DFT results

- HfCoP (Pnma, orthorhombic): DFT-r2SCAN mean atomic volume 13.4 Å^3/atom